Calculated properties

compound & symmetry & method & calculated offset of the absorption onset above the band gap [eV] & direct absorption onset at α = 10 μm⁻¹ [eV] & direct absorption coefficient at 589 nm [per μm] & maximum theoretical PV efficiency for a 0.5-micrometer-thick absorber (direct absorption only) [%] \\
\hline
TlPt₂S₃ & R3̄m & r2SCAN+rVV10 shifted to the HSE06 gap & 0.08 & 1.99 & 32 & 29.0 \\
AgFe₂Cl₈ & C2/m & r2SCAN+U+rVV10 shifted to the HSE06 gap & 0.15 & 1.50 & 18 & 27.5 \\
Al₂GeSe₄ & Cccm & r2SCAN shifted to the HSE06 gap & 0.22 & 2.59 & 0.00 & 13.7 \\
YAg2O4 & C2/c & r2SCAN shifted to the HSE06 gap & 0.08 & 1.76 & 24 & 24.8 \\
BaIn2TiF8 & P2/m & r2SCAN+U shifted to the HSE06 gap & 0.24 & 3.54 & 0.00 & 9.3 \\
Ag₃BO₃ & R3̄c & r2SCAN shifted to the HSE06 gap & 0.87 & 3.95 & 0.00 & 4.8 \\
Rb₂Pd₃S₄ & Fddd & r2SCAN shifted to the HSE06 gap & 0.12 & 2.54 & 0.00 & 13.2 \\
K6CdTe4 & P63mc & r2SCAN+rVV10 shifted to the HSE06 gap & 0.14 & 3.55 & 0.00 & 12.0 \\